Simulation summary

r2SCAN+SOC run on K4Ca4BiAs3 (space group I4mm) (remark: doubtful: it includes the strain energy of another functional's geometry) finished: formation energy referenced to the P4/nmm phases of KCaAs and KCaBi = 8.895 meV per atom